Computed values

formula	space group	method	remark	ΔE (vs. P4/mmm phase) [meV per atom]
Y2ZnIn	Amm2	HSE12	doubtful: it includes the strain energy of another functional's geometry	50.62